Computed values

Zr$_{3}$Al$_{3}$Si$_{2}$C$_{4}$ (space group No. 164), lattice parameters set to Ti$_{3}$Al$_{3}$Si$_{2}$C$_{4}$ values
functional: DFT (PBEsol)
average DOS within approximately ±0.4 eV of the Fermi level: 0.292 states/eV per atom